DFT results

When Nb3VO10 (Pm) is calculated with r2SCAN+D3(BJ), the conventional cell volume (Z = 1) is 188.5 Å³ and the volume per atom is 13.47 Å³.